When Ti$_3$RuAl$_2$ [P4/mmm, tetragonal] is calculated with hybrid DFT (HSE06), the lowest q = 0 optical phonon frequency ν$_{opt}$ (minus sign if imaginary) is 61.24 cm-1. When cryolite-type Na$_3$CrF$_6$ is calculated with r2SCAN+U, the F rms displacement from equilibrium along a, ⟨u_a²⟩^(1/2), at 298 K is 0.126 Å, the root-mean-square displacement of fluorine atoms along b at 298 K is 0.122 Å and the root mean square atomic displacement (F, ∥ c, 298 K) is 0.132 Å. We ran DFT (r2SCAN) on Ba2AgCuSe2F2 [P-4m2] (remark: has imaginary modes; without LO-TO splitting) and found that its maximum zone-center phonon frequency (no LO-TO splitting) is 270 cm-1. We ran DFT (r2SCAN) on Sr2CaAg2 [P4/mbm] and found that its real relative permittivity (n² − k²) at 633 nm is -9.8 and its Im(ε) at 633 nm is 6.7.